First-principles data

When In3GaS4Te2 (P1) is calculated with SCAN+rVV10, the E_mix (ref. Ga₂S₂Te and In₂S₂Te, both Cc) is 4.661 meV/atom.